Ta4C3O [Pm-3m] / TM / volume: 11 Å³ per atom
K3Li2IO6 [No. 12] / r²SCAN / volume: 15 Å³ per atom
ordered PbSi0.6Ge0.4 [No. 8] / r²SCAN / volume: 30 Å³ per atom
Cd2MgSeTe2 [No. 156] / PET-OMAD-S (machine-learned potential) / volume: 32 Å³ per atom